First-principles data

Formula; Space group; Functional; Volume of the unit cell [Å³]; Number of atoms in the cell; Volume per atom [Å³]
CsLuHg4; No. 191; r2SCAN meta-GGA; 185.9; 6; 30.99